First-principles data

hexagonal Y$_{3}$Ge$_{5}$ (yttrium germanide) (P-62m, hexagonal) by PBEsol -> logarithmic average phonon frequency ω$_{log}$ 12.5 meV, clean-limit London penetration depth 63 nm, superconducting coherence length in the clean limit 242 nm, relative width of the superconducting gap distribution on the Fermi surface 77 %, twice the first moment of the Eliashberg function α²F(ω) 144 meV²
monoclinic Ba-Tl-Ga compound Ba$_{2}$Tl$_{3}$Ga (Cm, monoclinic) by PBEsol -> logarithmic average phonon frequency ω$_{log}$ 7.4 meV, twice the first moment of the Eliashberg function α²F(ω) 23 meV²
cubic Ti-Cu-Au compound TiCu$_{4}$Au (F-43m, cubic) by PBEsol -> logarithmic average phonon frequency ω$_{log}$ 16.4 meV, clean-limit London penetration depth 70 nm, superconducting coherence length in the clean limit 67 nm, relative width of the superconducting gap distribution on the Fermi surface 47 %, twice the first moment of the Eliashberg function α²F(ω) 217 meV²
Cu3Au-type Au$_{3}$Pd by PBEsol -> logarithmic average phonon frequency ω$_{log}$ 10.1 meV, twice the first moment of the Eliashberg function α²F(ω) 18 meV²
antiperovskite AlLa$_{3}$N (Pm-3m, cubic) by PBEsol -> logarithmic average phonon frequency ω$_{log}$ 12.9 meV, clean-limit London penetration depth 62 nm, superconducting coherence length in the clean limit 2326 nm, twice the first moment of the Eliashberg function α²F(ω) 141 meV²
NbAs2S2 (R3m) by PBEsol -> logarithmic average phonon frequency ω$_{log}$ 17.5 meV, clean-limit London penetration depth 79 nm, superconducting coherence length in the clean limit 60 nm, relative width of the superconducting gap distribution on the Fermi surface 135 %, twice the first moment of the Eliashberg function α²F(ω) 393 meV²
Laves phase Bi$_{2}$K by PBEsol -> logarithmic average phonon frequency ω$_{log}$ 6.1 meV, clean-limit London penetration depth 42 nm, superconducting coherence length in the clean limit 275 nm, relative width of the superconducting gap distribution on the Fermi surface 44 %, twice the first moment of the Eliashberg function α²F(ω) 38 meV²
ScZrSi2 (Amm2) by PBEsol -> logarithmic average phonon frequency ω$_{log}$ 26.5 meV, twice the first moment of the Eliashberg function α²F(ω) 183 meV²
tetragonal Mo-Tc-Zn compound MoTcZn (I4mm, tetragonal) by PBEsol -> logarithmic average phonon frequency ω$_{log}$ 17.1 meV, clean-limit London penetration depth 62 nm, superconducting coherence length in the clean limit 19 nm, relative width of the superconducting gap distribution on the Fermi surface 49 %, twice the first moment of the Eliashberg function α²F(ω) 373 meV²
tetragonal LaCoSi$_{3}$ (lanthanum cobalt silicide) (I4mm, tetragonal) by PBEsol -> logarithmic average phonon frequency ω$_{log}$ 25.2 meV, clean-limit London penetration depth 61 nm, superconducting coherence length in the clean limit 2612 nm, twice the first moment of the Eliashberg function α²F(ω) 319 meV²
cubic Li-Hg-Cd compound Li$_{2}$HgCd (F-43m, cubic) by PBEsol -> logarithmic average phonon frequency ω$_{log}$ 7.6 meV, clean-limit London penetration depth 34 nm, superconducting coherence length in the clean limit 1433 nm, twice the first moment of the Eliashberg function α²F(ω) 156 meV²
B2 PtSc (Pm-3m, cubic) by PBEsol -> logarithmic average phonon frequency ω$_{log}$ 6.1 meV, clean-limit London penetration depth 36 nm, superconducting coherence length in the clean limit 207 nm, relative width of the superconducting gap distribution on the Fermi surface 79 %, twice the first moment of the Eliashberg function α²F(ω) 88 meV²
trigonal Ra-Ac-Pt-Au compound RaAcPtAu$_{3}$ (P3m1, trigonal) by PBEsol -> logarithmic average phonon frequency ω$_{log}$ 4.8 meV, clean-limit London penetration depth 62 nm, superconducting coherence length in the clean limit 5450 nm, twice the first moment of the Eliashberg function α²F(ω) 19 meV²
orthorhombic LaThBeSi$_{3}$ (lanthanum thorium beryllium silicide) (Imm2, orthorhombic) by PBEsol -> logarithmic average phonon frequency ω$_{log}$ 22.9 meV, twice the first moment of the Eliashberg function α²F(ω) 217 meV²
CaRu2As2 (I4/mmm) by PBEsol -> logarithmic average phonon frequency ω$_{log}$ 15.9 meV, twice the first moment of the Eliashberg function α²F(ω) 96 meV²
NiAs-type CuSn (P6$_{3}$/mmc, hexagonal) by PBEsol -> logarithmic average phonon frequency ω$_{log}$ 11.2 meV, twice the first moment of the Eliashberg function α²F(ω) 59 meV²